{"formula": "YCo3B2", "sg": "P6/mmm", "xc": "DFT (r2SCAN)", "unit cell volume (6 atoms) [Å³]": 64.50}
{"formula": "zinc aluminum telluride", "sg": "P-42m, No. 111", "xc": "DFT (PBEsol)", "unit cell volume (7 atoms) [Å³]": 208.7}
{"formula": "Ca2Ag3Sn4", "sg": "Fmmm, No. 69", "xc": "DFT (r2SCAN)", "unit cell volume (36 atoms) [Å³]": 873.4}
{"formula": "tetragonal STO", "xc": "DFT (r2SCAN)", "unit-cell volume (Z = 4) [Å³]": 239.6}
{"formula": "Sr2ZrPbO6", "sg": "R3, No. 146", "xc": "DFT-LDA", "unit cell volume (hexagonal axes) [Å³]": 416.7, "number of formula units Z": 3}
{"formula": "Co3Zn", "sg": "P4/mmm, No. 123", "xc": "rev-vdW-DF2", "cell volume [Å³]": 44.85, "number of formula units Z": 1, "volume per atom [Å³]": 11.21}
{"formula": "LuAcCl6", "sg": "P3, No. 143", "xc": "r2SCAN+rVV10", "cell volume [Å³]": 213.6, "number of formula units Z": 1}
{"formula": "monoclinic manganese metavanadate", "xc": "DFT (PBEsol)", "volume of the unit cell [Å³]": 194.5, "number of atoms in the cell": 18}
{"formula": "TiMoB2", "sg": "Amm2", "xc": "DFT (r2SCAN)", "unit cell volume [Å³]": 82.00, "number of atoms in the cell": 8, "volume per atom [Å³]": 10.25}
{"formula": "YAu3O6", "sg": "R-3m, No. 166", "xc": "DFT (r2SCAN)", "unit cell volume (hexagonal axes) [Å³]": 505.2, "number of formula units Z": 3}
{"formula": "BaNi2GePb", "sg": "I4mm", "xc": "PET-OMat-S (machine-learned potential)", "volume of the conventional unit cell [Å³]": 228.1, "number of formula units Z": 2, "volume per atom [Å³]": 22.81}
{"formula": "LaBi2O6", "sg": "P-31m, No. 162", "xc": "DFT (r2SCAN)", "unit-cell volume (Z = 1) [Å³]": 144.3}